Computed values

SnTe3 (Cmcm) by HSE06 (remark: doubtful: it includes the strain energy of another functional's geometry) -> E − E(P4/nmm) 3.46 meV atom⁻¹